First-principles data

HISS gives monoclinic BaSrCdLaTe4 (P2/m) a conventional cell volume (Z = 1) of 287.5 Å³.
r2SCAN gives rhombohedral Lu3Co8Zn (R-3m) a conventional cell volume (hexagonal axes, 36 atoms) of 510.1 Å³.
HSE06 gives tetragonal Nb5WCo4 (P4/mmm) a conventional cell volume (10 atoms) of 144.3 Å³.
CHGNet 0.3.0 (machine-learned potential) predicts that CuAu-ordered AlGaN2 has a conventional cell volume of 44.67 Å³ and a number of formula units Z of 1.
r2SCAN predicts that monoclinic PdZn2 (C2/c) has a conventional cell volume of 167.9 Å³ and a number of atoms in the cell of 12.
RPBE predicts that L12 Ni3Si has a conventional cell volume of 44.12 Å³ and a number of atoms in the cell of 4.
r2SCAN gives La12Co6Au (Im-3) a conventional cell volume of 1030 Å³ and a number of formula units Z of 2.
PBEsol gives tetragonal Sr2MgS2I2 (I4/mmm) a conventional cell volume of 399.7 Å³ and a number of formula units Z of 2.
WC predicts that tetragonal TaPt2Ni (I4/mmm) has a conventional cell volume (8 atoms) of 115.3 Å³ and a volume per atom of 14.41 Å³.
PET-OMat-S (machine-learned potential) gives Cs2TlVF6 (Fm-3m) a conventional cell volume of 834.5 Å³, a number of atoms in the cell of 40 and a volume per atom of 20.86 Å³.
rSCAN predicts that monoclinic In3GaAlP2As3 (Cm) has a conventional cell volume (20 atoms) of 498.6 Å³.
r2SCAN gives GeSiC2 (P-4m2) a conventional cell volume of 44.40 Å³ and a number of formula units Z of 1.
PET-OMAD-S+D3(BJ) (machine-learned potential) gives Bi3SbS2Te4 (Pm) a conventional cell volume (10 atoms) of 283.8 Å³.
r2SCAN gives AuCdAlS3 (Cm) a conventional cell volume of 269.9 Å³ and a number of formula units Z of 2.
PET-OMat-S+D3(BJ) (machine-learned potential) predicts that hexagonal GeC3 (P-6m2) has a conventional cell volume (Z = 1) of 50.95 Å³.
PBEsol gives cubic Ba2ZrRuO6 (Fm-3m) a conventional cell volume of 543.4 Å³, a number of atoms in the cell of 40 and a volume per atom of 13.58 Å³.
LDA predicts that rhombohedral PbSnSSe (R3m) has a conventional cell volume (hexagonal axes, 24 atoms) of 608.8 Å³ and a volume per atom of 25.36 Å³.
PBE0 predicts that triclinic Al4Se5S (P1) has a conventional cell volume of 247.0 Å³ and a number of formula units Z of 1.
rev-vdW-DF2 gives monoclinic Sb3Se4 (C2/m) a conventional cell volume of 376.9 Å³ and a number of atoms in the cell of 14.
SOGGA gives tetragonal SrPd2P2 (I4/mmm) a conventional cell volume of 169.1 Å³ and a number of atoms in the cell of 10.
r2SCAN gives rhombohedral Ni2Sn4Te (R-3m) a conventional cell volume (hexagonal axes, Z = 6) of 961.8 Å³ and a volume per atom of 22.90 Å³.
r2SCAN gives cubic NiSi2 (Fm-3m) a conventional cell volume of 157.1 Å³, a number of formula units Z of 4 and a volume per atom of 13.09 Å³.
r2SCAN gives monoclinic La2Fe2Si2B (C2/m) a conventional cell volume of 260.5 Å³ and a number of formula units Z of 2.
LDA predicts that hexagonal Bi (P63/mmc) has a conventional cell volume (2 atoms) of 58.45 Å³ and a volume per atom of 29.23 Å³.